Computed values

Task: estimate the GGA-PBEsol result for the magnesium cadmium zinc selenide Mg2CdZnSe4 (space group P-4m2, tetragonal).
Answer: elastic Debye temperature 224.6 K

Task: estimate the r²SCAN result for LaMg2PtGe (space group I4mm).
Answer: width of hyperbolic range 0.00 eV and mean interband ε2 from 800 to 2500 nm 17

Q: What does HSE give for C4H10O (space group P1, triclinic)?
A: The calculated least direct gap is 7.68 eV and the calculated band gap with spin-orbit coupling is 7.68 eV.

Task: estimate the r²SCAN result for the sodium promethium plutonium sulfide Na4Pm3PuS8 (space group R-3m, rhombohedral).
Answer: electron effective mass 8.10 electron masses

Q: What does r²SCAN give for the barium magnesium germanide BaMg4Ge3 (space group P4/mmm, tetragonal)?
A: The mean phonon frequency (Ba) is 85 cm-1, the mean phonon frequency (Mg) is 217 cm-1 and the mean phonon frequency (Ge) is 142 cm-1.

Task: estimate the r²SCAN result for Ni5Si (space group Cm).
Answer: mean Bader charge (Ni) -0.10 e and mean Bader charge (Si) 0.51 e

Task: estimate the r²SCAN+rVV10 result for GdFeO3-type SrRuO3(010) on top of cubic ScPd3(100).
Answer: work of separation 4.07 J/m², shortest distance across 2.05 Å and contact potential 0.710 eV

Q: What does r²SCAN give for the Sc-Ni-Ir compound Sc3NiIr2 (space group P4/mmm, tetragonal)?
A: The unscreened plasma energy of free electrons is 4.87 eV, the least unscreened plasma energy over polarisations is 3.86 eV, the lowest plasmon is 12.86 eV, the plasmonic quality −ε1/ε2 at 633 nm is 0.49, the sunlight absorbed by an opaque piece is 40 % and the daylight through a 10 nm film is 43 %.

As measured, unstrained URhAl (ZrNiAl type, P-62m) has a = 6.965, c = 4.019 Å.
Q: What does GGA-PBEsol give for the U-Rh-Al compound URhAl (space group P-62m, hexagonal) (+2.25% uniaxial strain along [0001])?
A: The lattice constant a is 6.644 Å, the lattice constant c is 4.228 Å, the density is 11.34 g/cm³, the mean distance to the nearest neighbour is 2.687 Å, the shortest distance from Al to its first shell of neighbours is 2.603 Å and the longest distance from Al to its first shell of neighbours is 3.249 Å.

Q: What does r²SCAN give for Y4Ir3Ge (space group Amm2)?
A: The shear modulus is 32 GPa and the Young's modulus is 86 GPa.

Q: What does r²SCAN+rVV10 with HSE06 band edges give for the point defect Al_Sb in strontium aluminum antimonide Sr3AlSb3 (space group Cmce, orthorhombic) (site 8f at 0 0.21 0.39, in the growth that favours it most)?
A: The formation energy with Fermi level at valence band top (charge +2) is 2.02 eV, the formation energy with Fermi level at valence band top (charge +1) is 1.78 eV, the formation energy with Fermi level at valence band top (charge 0) is 1.96 eV, the formation energy with Fermi level at valence band top (charge -1) is 2.43 eV and the formation energy with Fermi level at valence band top (charge -2) is 3.76 eV.

Task: estimate the r²SCAN+U result for the gadolinium bismuth chromium oxide GdBi3Cr4O12 (space group Pm, monoclinic).
Answer: magnetic moment 0.3 μB per atom

Q: What does r²SCAN+rVV10 with HSE06 band edges give for the point defect Mo_i in zinc blende indium monoarsenide (space group F-43m, cubic) (remark: further charges may be stable)?
A: The transition level above valence band (+3/+2) is 0.09 eV, the transition level below conduction band (+3/+2) is 0.34 eV, the transition level above valence band (+2/+1) is 0.36 eV and the transition level below conduction band (+2/+1) is 0.07 eV.

Q: What does r²SCAN+rVV10 give for C8H16CuN6O7 (space group P-1)?
A: The energy above hull is 167 meV/atom, the cohesive energy is 4.49 eV/atom and the density is 1.79 g/cm³.

Task: estimate the r²SCAN+U result for Na2BaMn(PO4)2 (space group P-3m1, trigonal).
Answer: largest spin moment within a sphere 4.27 μB

Q: What does r²SCAN+rVV10 give for a-Zn0.46In0.26Si0.15Mg0.13O1.28 (remark: a learned potential made the glass)?
A: The density is 5.18 g/cm³.

Q: What does r²SCAN and HSE06 give for the scandium chromium nitride ScCrN2 (space group R-3m, rhombohedral)?
A: The electronic permittivity is 9.06, the ionic permittivity is 12.8, the refractive index is 3.01, the birefringence is 0.018, the reflectance below the gap is 0.251 and the electronic polarisability is 6.94 Å³ per formula unit.

Q: What does the study of a defect (r²SCAN+rVV10, against HSE06's band edges) give for the point defect Sb_S in C5H7ON3S·3H2O (space group P-1, triclinic)?
A: The defect's formation energy in mid-gap, under the growth that favours it is 2.56 eV.

Q: What does r²SCAN+D3(BJ) give for the point defect Cu_Si in cubic perovskite strontium metasilicate (1 in 8) (remark: doubtful: the moment doesn't fit the electron count, so bands are partly filled on this k-mesh)?
A: The net spin moment of the cell is 2.333 μB and the largest spin moment on one atom is 1.077 μB.

Q: What does r²SCAN give for Zr6GaTe2 (space group P-62m)?
A: The volume is 22 Å³ per atom.

Task: estimate the r²SCAN+rVV10 result for the barium silver hafnium selenide Ba2AgHfSe5 (space group Cmc2_1, orthorhombic).
Answer: mean Bader basin volume (Ag) 22.1 Å³, mean Bader basin volume (Ba) 26.3 Å³, mean Bader basin volume (Hf) 13.8 Å³ and mean Bader basin volume (Se) 32.3 Å³

Q: What does PBEsol+DMFT give for the praseodymium manganese silicide PrMnSi (space group P4/nmm, tetragonal)?
A: The largest lasting moment of a d shell in the paramagnet is 1.808 μB, the largest instantaneous moment of a d shell is 2.566 μB and the mass enhancement of the quasiparticles is 3.202.

Q: What does r²SCAN+rVV10 give for WSi2N4 (space group R3m, rhombohedral)?
A: The shear modulus is 90 GPa and the Young's modulus is 221 GPa.

Q: What does r²SCAN+rVV10 give for the rubidium potassium thallium iodide RbK2Tl3I6 (space group C2/m, monoclinic)?
A: The energy above hull is 17 meV/atom, the cohesive energy is 2.73 eV/atom, the density is 4.88 g/cm³ and the formation energy with spin-orbit coupling is -1.144 eV/atom.

Task: estimate the r²SCAN result for the Ti-Pd-Ag compound TiPd5Ag2 (space group I4/mmm, tetragonal).
Answer: field gradient Vzz (Ti) -0.69 ×10²¹ V/m², field gradient's asymmetry (Ti) 0.00, quadrupole coupling size (Ti) 4.09 MHz, highest NQR line (Ti) 0.877 MHz, field gradient Vzz (Ag) -0.49 ×10²¹ V/m² and field gradient's asymmetry (Ag) 0.00

Task: estimate the r²SCAN+rVV10 result for LaYBi (space group P4/nmm).
Answer: bulk modulus 56 GPa

Q: What does r²SCAN+rVV10 give for C12H14N2O3S3 (space group P-1, triclinic)?
A: The energy above hull is 206 meV/atom, the cohesive energy is 4.69 eV/atom and the density is 1.67 g/cm³.

Task: estimate the r²SCAN result for LaPtP (space group P-6m2).
Answer: nearest neighbours (Pt–P) 2.44 Å and nearest neighbours (La–P) 3.19 Å

Q: What does r²SCAN + SOC give for holes in the valence band of antimony(III) sulfide (Sb2S3) (space group P2_1/c, monoclinic)?
A: The highest power factor over relaxation time (300 K) is 13 ×10¹⁰ W/(m K² s), the highest power factor over relaxation time (600 K) is 23 ×10¹⁰ W/(m K² s) and the highest power factor over relaxation time (900 K) is 28 ×10¹⁰ W/(m K² s).

Q: What does r²SCAN+rVV10 give for niobium oxide tribromide (NbOBr3) (space group P-42_1m, tetragonal) (at 300 K)?
A: The cubic forces at classical thermal displacements percent of harmonic is 18, the four phonon percent of heat carrying phonons scattering is 23 and the tunnelling percent of conductivity is 5.

Task: estimate the r²SCAN result for the barium scandium palladium arsenide Ba2ScPd3As4 (space group P-4m2, tetragonal).
Answer: wavelength (dip in reflectance) 580 nm and reflectance (dip in reflectance) 33 %

Task: estimate the TPSS result for the vanadium sulfide V5S4 (space group I4/m, tetragonal).
Answer: density of states within about 0.2 eV of the Fermi level 0.642 states/eV per atom